DFT results

Ga5Al5C6As2 [P3m1] / GGA-PBEsol / conventional cell volume 250.4 Å³ / number of formula units Z 1 / volume per atom 13.91 Å³
tetragonal ThSnS4 [I41/a, no. 88] / r²SCAN+rVV10 / unit-cell volume (24 atoms) 576.0 Å³ / volume per atom 24.00 Å³